HfGe2 (Cmcm); DFT (r2SCAN); energy above hull 0.0 meV/atom; cohesive energy 5.19 eV/atom; states at Fermi level 0.26 per eV per atom; unenhanced Sommerfeld coefficient 1.83 mJ/(mol K²); density 10.07 g/cm³; formation energy with spin-orbit coupling -0.479 eV/atom
MgTi2Co3 (P4/mmm); DFT (r2SCAN); energy above hull 20 meV/atom; cohesive energy 4.47 eV/atom; states at Fermi level 0.42 per eV per atom; unenhanced Sommerfeld coefficient 5.88 mJ/(mol K²); density 6.10 g/cm³
ThCoGe (Cmcm); DFT (r2SCAN); energy above hull 39 meV/atom; cohesive energy 5.42 eV/atom; states at Fermi level 0.63 per eV per atom; unenhanced Sommerfeld coefficient 4.44 mJ/(mol K²); density 10.09 g/cm³; formation energy with spin-orbit coupling -0.579 eV/atom
Nb2AuGa3 (No. 194); DFT (r2SCAN); energy above hull 25 meV/atom; cohesive energy 4.46 eV/atom; states at Fermi level 0.23 per eV per atom; unenhanced Sommerfeld coefficient 3.30 mJ/(mol K²); density 10.31 g/cm³; formation energy with spin-orbit coupling -0.344 eV/atom
Sr2Mg3In2 (C2/m); DFT (r2SCAN); energy above hull 49 meV/atom; cohesive energy 2.25 eV/atom; states at Fermi level 0.50 per eV per atom; unenhanced Sommerfeld coefficient 8.19 mJ/(mol K²); density 3.81 g/cm³
SmPdTl (No. 189); DFT (r2SCAN) (remark: 4f levels left out); energy above hull 0.0 meV/atom; states at Fermi level 0.73 per eV per atom; unenhanced Sommerfeld coefficient 5.13 mJ/(mol K²); density 11.15 g/cm³; formation energy with spin-orbit coupling -0.757 eV/atom
Ca2MgAu4Zn3 (No. 115); DFT (r2SCAN); energy above hull 45 meV/atom; cohesive energy 2.95 eV/atom; states at Fermi level 0.37 per eV per atom; unenhanced Sommerfeld coefficient 8.7 mJ/(mol K²); density 8.80 g/cm³; formation energy with spin-orbit coupling -0.567 eV/atom
PdInBi3 (No. 12); r²SCAN+rVV10; energy above hull 156 meV/atom; cohesive energy 3.02 eV/atom; states at Fermi level 0.37 per eV per atom; unenhanced Sommerfeld coefficient 4.35 mJ/(mol K²); density 10.32 g/cm³; formation energy with spin-orbit coupling -0.044 eV/atom
HfVAl (No. 38); DFT (r2SCAN); energy above hull 35 meV/atom; cohesive energy 5.19 eV/atom; states at Fermi level 0.73 per eV per atom; unenhanced Sommerfeld coefficient 5.16 mJ/(mol K²); density 8.27 g/cm³; formation energy with spin-orbit coupling -0.322 eV/atom
NiCu5 (No. 38); DFT (r2SCAN); energy above hull 29 meV/atom; cohesive energy 3.99 eV/atom; states at Fermi level 0.43 per eV per atom; unenhanced Sommerfeld coefficient 6.12 mJ/(mol K²); density 9.26 g/cm³
Ta4SiSb2 (No. 140); DFT (r2SCAN); energy above hull 31 meV/atom; cohesive energy 6.29 eV/atom; states at Fermi level 0.59 per eV per atom; unenhanced Sommerfeld coefficient 9.80 mJ/(mol K²); density 12.49 g/cm³; formation energy with spin-orbit coupling -0.359 eV/atom
Cs4Ag3CuF12 (No. 229); r²SCAN+U; energy above hull 8 meV/atom; states at Fermi level 0.13 per eV per atom; unenhanced Sommerfeld coefficient 6.0 mJ/(mol K²); density 5.64 g/cm³